## silver selenite (P3̄, No. 147)
r²SCAN+rVV10 results
total magnetic moment per formula unit: 0.00 μB

## Nd2Mn3Sb4S12 (P-1)
r2SCAN meta-GGA results
remark: 4f moments left out
total magnetic moment per formula unit: 0.00 μB

## Y2ThGe4Si8O4 (R-3m)
r2SCAN meta-GGA results
total magnetic moment per formula unit: 0.00 μB

## Ni₄Pd₂PtMn (Pmmm, No. 47)
DFT (PBE) results
remark: another spin order may be lower
total magnetic moment per formula unit: 6.94 μB

## Ga₄Sc₃ (Immm, No. 71)
r²SCAN+rVV10 results
remark: the magnetic order is undecided
total magnetic moment per formula unit: 0.00 μB

## VTaLi₂O₆ (R3, No. 146)
HSE06 hybrid DFT results
total magnetic moment per formula unit: 0.00 μB

## Ni₄PtCoMn₄ (P4/m, No. 83)
DFT-LDA results
remark: not the ground state
total magnetic moment per formula unit: 14.45 μB

## BaZnO2 (P3121)
r²SCAN+rVV10 results
total magnetic moment per formula unit: 0.00 μB

## SrBa₂O₂ (P3̄m1, No. 164)
r2SCAN meta-GGA results
total magnetic moment per formula unit: 0.00 μB

## Ni₂DyGe₂ (I4/mmm, No. 139)
HSE06 hybrid DFT results
remark: other calculations of this phase find no net moment
total magnetic moment per formula unit: 5.18 μB

## CsCl-type ZnTi
r²SCAN+rVV10 results
total magnetic moment per formula unit: 0.00 μB

## SrMn2Ge (Cmcm)
r2SCAN meta-GGA results
total magnetic moment per formula unit: 0.00 μB